First-principles data

r2SCAN with HSE06 band edges run on β-MoSi2, point defect Al_Si, in the growth that favours it most (remark: Its formation energy is below zero at every Fermi level, so either the crystal takes up this defect in bulk, or a competing phase that would limit it isn't listed) finished: formation energy with Fermi level in mid gap = -0.58 eV
r2SCAN with HSE06 band edges run on CaMgSe2 in R-3m, point defect Mg_i, in the growth that favours it most (remark: further charges may be stable) finished: formation energy with Fermi level in mid gap = 1.62 eV